First-principles data

Task: estimate the revPBE0 result for MgHgO2 [R-3m].
Answer: volume of the conventional unit cell (hexagonal axes) 164.9 Å³ and number of atoms in the cell 12

Task: estimate the DFT (r2SCAN) result for TiSi8N12 [P21/m].
Answer: volume of the conventional unit cell (Z = 2) 451.1 Å³

Task: estimate the vdW-DF2 result for ZnPSe3 [R-3].
Answer: volume of the conventional unit cell (hexagonal axes) 781.6 Å³ and number of atoms in the cell 30

Q: What does DFT (r2SCAN) give for GaIn5As3Sb3 [Pmm2]?
A: The volume of the conventional unit cell is 368.8 Å³ and the number of atoms in the cell is 12.